DFT results

rhombohedral ScTaC₂ (R-3m, no. 166) | r2SCAN | cell volume (hexagonal axes, 12 atoms) 140.3 Å³
MgCuInTe3 (Cm) | r2SCAN | conventional cell volume 378.0 Å³ | number of atoms in the cell 12
tetragonal BaCa₄Cd (P4/mmm, no. 123) | LDA | unit cell volume (6 atoms) 217.1 Å³
trigonal SrCa₂Te₃ (P-3m1, no. 164) | PET-OMat-S (machine-learned potential) | volume of the conventional unit cell 206.9 Å³ | number of formula units Z 1
monoclinic CsMgVI₆ (C2, no. 5) | r²SCAN+U+rVV10 | unit cell volume 796.5 Å³ | number of atoms in the cell 18
tetragonal sodium rhenate(VII) (NaReO₄) (P4/nbm, no. 125) | r2SCAN | cell volume V 167.3 Å³ | number of formula units Z 2
Na2MgNi6O14 (C2) | r²SCAN+rVV10 | conventional cell volume 945.8 Å³ | number of formula units Z 4
tetragonal K₃TaO₈ (I-42m, no. 121) | WC | volume of the unit cell (Z = 2) 354.3 Å³
WIBr2 (Cmcm) | r²SCAN+U+rVV10 | unit-cell volume 519.4 Å³ | number of atoms in the cell 16
triclinic ZnBiSb (P1, no. 1) | r²SCAN+rVV10 | conventional cell volume 164.0 Å³ | number of atoms in the cell 6
orthorhombic Ca₃Cu₂Al₉ (Immm, no. 71) | r2SCAN | unit-cell volume (Z = 2) 535.9 Å³
cubic Li₃Zn (Fm-3m, no. 225) | HSE06 | unit cell volume (16 atoms) 266.9 Å³
tetragonal Mg₂Pt₅AsP (P4mm, no. 99) | r2SCAN | volume of the unit cell (Z = 1) 144.3 Å³
tetragonal BaSr₃Hf₄O₁₂ (P4/mmm, no. 123) | MACE-MPA-0 (machine-learned potential) | volume of the unit cell 287.2 Å³ | number of formula units Z 1
orthorhombic Sc₅Al (Cmmm, no. 65) | r2SCAN | unit cell volume 276.0 Å³ | number of atoms in the cell 12 | volume per atom 23.00 Å³
orthorhombic Mn₄Co₃Ni (Fmm2, no. 42) | PBEsol | unit cell volume 321.9 Å³ | number of formula units Z 4
cubic SnCuGe (F-43m, no. 216) | PET-OMat-S (machine-learned potential) | unit-cell volume (12 atoms) 241.4 Å³
NiCo2Ta3Te6 (P31m) | r²SCAN+rVV10 | unit cell volume 285.1 Å³ | number of atoms in the cell 12
tetragonal Ni₅SnAs₂ (I4/mmm, no. 139) | r²SCAN+rVV10 | unit cell volume (Z = 2) 240.8 Å³
orthorhombic InAl₂N₃ (Cmc2₁, no. 36) | PBEsol | cell volume 286.2 Å³ | number of atoms in the cell 24 | volume per atom 11.93 Å³
tetragonal ScNbSi (I4/mmm, no. 139) | r2SCAN | unit cell volume (Z = 4) 221.7 Å³
rhombohedral Cs₂AuH (R-3m, no. 166) | r2SCAN | unit cell volume (hexagonal axes, Z = 3) 479.2 Å³
monoclinic GaTaMo₂Te₃ (P2₁/m, no. 11) | r²SCAN+rVV10 | volume of the conventional unit cell 347.8 Å³ | number of formula units Z 2 | volume per atom 24.84 Å³
PbHf2O6 (P42/mnm) | r2SCAN | unit cell volume (18 atoms) 235.3 Å³
orthorhombic ZnPbHg₂SeTe₃ (Pmm2, no. 25) | PBEsol | unit cell volume (8 atoms) 264.4 Å³
orthorhombic Zr₄Ta₄SiGe₃ (Amm2, no. 38) | r2SCAN | unit cell volume 444.3 Å³ | number of formula units Z 2
orthorhombic Mn₃Co₂Ni₇ (Pmmm, no. 47) | PET-OMat-S (machine-learned potential) | cell volume 134.7 Å³ | number of formula units Z 1
rhombohedral Pb₂Al₂Sb₂Te₃ (R-3m, no. 166) | r²SCAN+rVV10 | cell volume V (hexagonal axes, 27 atoms) 898.6 Å³
orthorhombic LaPtSi₂ (Cmcm, no. 63) | r2SCAN | volume of the conventional unit cell 315.1 Å³ | number of atoms in the cell 16
HfNbC2 (P4/mmm) | PBEsol | unit cell volume (Z = 1) 46.40 Å³
monoclinic BaSbS₃ (P2₁/c, no. 14) | vdW-DF-cx | conventional cell volume (Z = 4) 526.8 Å³ | volume per atom 26.34 Å³
SnHfN2 (Ima2) | PET-OMat-S (machine-learned potential) | unit-cell volume (16 atoms) 278.2 Å³